First-principles data

Compound; Symmetry; Theory; Result
bismuth oxyselenide; No. 139; SevenNet-0 (machine-learned potential); "volume of the conventional unit cell (Z = 2) 190.8 Å³; volume per atom 19.08 Å³"
Nb3Ni4; I4/mmm; MACE-MPA-0 (machine-learned potential); volume of the conventional unit cell (14 atoms) 196.9 Å³
Hg3CaAs6O18Br2; No. 2; r2SCAN+rVV10; volume of the conventional unit cell (Z = 2) 859.2 Å³
TaVSi4; No. 38; SevenNet-l3i5 (machine-learned potential); volume of the conventional unit cell (Z = 2) 167.8 Å³
ordered MgGa0.25Al0.75CrS4; No. 10; DFT-r2SCAN; volume of the conventional unit cell (28 atoms) 529.5 Å³
Mg6Ca3Si5; No. 99; DFT-r2SCAN; volume of the conventional unit cell (Z = 1) 310.5 Å³
WCo2SiGe; No. 63; DFT-HSE06; "volume of the conventional unit cell 250.3 Å³; number of atoms in the cell 20"
GaMn2Ti2C3; No. 194; DFT-r2SCAN; "volume of the conventional unit cell 172.0 Å³; number of formula units Z 2"
CuRu3; No. 25; DFT-r2SCAN; volume of the conventional unit cell (Z = 1) 52.78 Å³
rocksalt cadmium oxide; -; PET-OMat-S (machine-learned potential); "volume of the conventional unit cell 109.5 Å³; number of formula units Z 4"
HOF; P212121; rev-vdW-DF2; "volume of the conventional unit cell 111.0 Å³; number of atoms in the cell 12"
Na2Ni(CO3)(SO4); P21/m; r2SCAN+U; "volume of the conventional unit cell 301.7 Å³; number of atoms in the cell 24"
RuScNi2O6; No. 146; r2SCAN+U; volume of the conventional unit cell (hexagonal axes, Z = 3) 313.8 Å³
SnRbP; No. 160; DFT-HSE06; "volume of the conventional unit cell (hexagonal axes) 284.1 Å³; number of formula units Z 3"
Sn7Ti3O20; No. 65; DFT-HSE06; "volume of the conventional unit cell 690.6 Å³; number of formula units Z 2"
AlSi2ON3; No. 176; DFT-r2SCAN; volume of the conventional unit cell (42 atoms) 449.4 Å³
SnGeCO; No. 156; rSCAN; volume of the conventional unit cell (4 atoms) 61.56 Å³
NbSi; Fm-3m; DFT-r2SCAN; volume of the conventional unit cell (8 atoms) 135.6 Å³
Fe2AsF3; No. 2; r2SCAN+U; "volume of the conventional unit cell 214.0 Å³; number of formula units Z 2; volume per atom 17.83 Å³"
GaScN2; No. 10; DFT-PBEsol; "volume of the conventional unit cell 124.0 Å³; number of formula units Z 3; volume per atom 10.33 Å³"
Zn3K2S4; No. 72; DFT-r2SCAN; "volume of the conventional unit cell 819.7 Å³; number of formula units Z 4; volume per atom 22.77 Å³"
BiNb2S4; Imm2; r2SCAN+rVV10; "volume of the conventional unit cell (Z = 2) 295.4 Å³; volume per atom 21.10 Å³"
Nb3AsP2; No. 43; DFT (LDA); volume of the conventional unit cell (Z = 8) 761.7 Å³
gamma-indium monoselenide; -; DFT-PBE; "volume of the conventional unit cell (hexagonal axes) 405.5 Å³; number of atoms in the cell 12; volume per atom 33.79 Å³"
NaCs2I; No. 166; DFT-PBE; "volume of the conventional unit cell (hexagonal axes) 853.1 Å³; number of formula units Z 3"
CdLiKO2; No. 156; DFT-PBEsol; "volume of the conventional unit cell 71.61 Å³; number of formula units Z 1"
Al2Lu5YO2; No. 139; DFT-r2SCAN; "volume of the conventional unit cell 389.7 Å³; number of atoms in the cell 20"
PtLaGe; No. 109; DFT-r2SCAN; "volume of the conventional unit cell 276.7 Å³; number of atoms in the cell 12; volume per atom 23.06 Å³"
BiSnY; No. 63; r2SCAN+rVV10; "volume of the conventional unit cell 334.0 Å³; number of atoms in the cell 12"
orthorhombic tin selenide; No. 62; r2SCAN+rVV10; "volume of the conventional unit cell (Z = 4) 219.0 Å³; volume per atom 27.37 Å³"
NiAs-type VTe; P63/mmc; DFT-r2SCAN; "volume of the conventional unit cell 91.80 Å³; number of atoms in the cell 4; volume per atom 22.95 Å³"
Ti3MgLa2Ba2O12; No. 148; DFT-r2SCAN; "volume of the conventional unit cell (hexagonal axes) 748.2 Å³; number of atoms in the cell 60"